Compound, Symmetry, Case, Functional, Result
WPt14Pd, "P4/mmm, No. 123", "Ag-for-Pt substitution (Ag_Pt) (site 1 of 5), 1 in 28", r2SCAN meta-GGA, density of electronic states g(E) within roughly 0.4 eV on either side of the Fermi level 1.097 states/eV per atom
Au2Cu, "Cmcm, No. 63", -, GGA-PBEsol, density of electronic states g(E) within roughly 0.4 eV on either side of the Fermi level 0.284 states/eV per atom; energy difference ΔE with respect to the I4/mmm ordered configuration 17.31 meV atom⁻¹